Task: estimate the r2SCAN+SOC result for BaPdCuGa [R3m] (-1.5% biaxial strain in the (0001) plane) (remark: doubtful).
Answer: strain energy per atom 5.325 meV per atom

Task: estimate the rev-vdW-DF2 result for ScSb3Se6 [R-3m] (biaxial ε∥ = -0.5%, (0001) plane).
Answer: strain energy per atom 0.420 meV per atom and average in-plane stress (tensile positive) -0.476 GPa

Task: estimate the r2SCAN meta-GGA result for Ga5P3Sb2 [R3m] (+1% biaxial strain in the (11-20) plane).
Answer: strain energy per atom 1.980 meV per atom and average in-plane stress (tensile positive) 1.422 GPa

Q: What does DFT (PBEsol) give for Na2H2ClF3 [Pm] (biaxial ε∥ = +1.5%, (001) plane)?
A: The strain energy per atom is 0.754 meV per atom and the average in-plane stress (tensile positive) is 0.546 GPa.

Task: estimate the r2SCAN meta-GGA result for Cu2ZnGeSe4 [Pmn21] (-0.8% biaxial strain in the (100) plane).
Answer: strain energy per atom 1.183 meV per atom and average in-plane stress (tensile positive) -0.970 GPa

Task: estimate the PET-OMat-S (machine-learned potential) result for Ag3P11 [Cm] (-4.5% biaxial strain in the (001) plane, other dimensions held).
Answer: strain energy per atom 36.45 meV per atom and average in-plane stress (tensile positive) -6.906 GPa

Task: estimate the PET-OMat-S (machine-learned potential) result for WCu5 [Amm2] (-4.5% biaxial strain in the (100) plane, other dimensions held).
Answer: strain energy per atom 75.00 meV per atom and average in-plane stress (tensile positive) -24.21 GPa

Task: estimate the TM result for ZnBe3S2Se2 [R3m] (biaxial ε∥ = -1.5%, (0001) plane).
Answer: strain energy per atom 4.233 meV per atom and average in-plane stress (tensile positive) -2.778 GPa

Task: estimate the r2SCAN meta-GGA result for ordered In0.5Al0.5P0.75As0.25 [R3m] (ε_[0001] = -1%, uniaxial).
Answer: strain energy per atom 0.970 meV per atom and σ_uniaxial (tensile > 0) -1.315 GPa

Task: estimate the SevenNet-l3i5 (machine-learned potential) result for InFe2Y2 [Cmmm] (biaxial ε∥ = -0.8%, (010) plane).
Answer: strain energy per atom 0.826 meV per atom and average in-plane stress (tensile positive) -0.780 GPa

Q: What does TM give for pyrite-type palladium diselenide (ε_[010] = -1%, uniaxial)?
A: The strain energy per atom is 0.216 meV per atom and the σ_uniaxial (tensile > 0) is -0.520 GPa.

Q: What does DFT (PBEsol) give for AlGa2As3 [I-4m2] (ε_biax = +2% in the (001) plane, all other strains zero)?
A: The strain energy per atom is 8.313 meV per atom and the average in-plane stress (tensile positive) is 2.924 GPa.